First-principles data

PtCeBa₂O₆ [Fm3̄m] was studied in r²SCAN, where its distance to the next conduction band equals 0.17 eV, its hole mass equals 1.9 m_e, its hole density of states mass equals 8.9 m_e, its effective density of valence states at 300 K equals 6.7e+20 per cm³ and its distance to the next valence band equals 0.00 eV.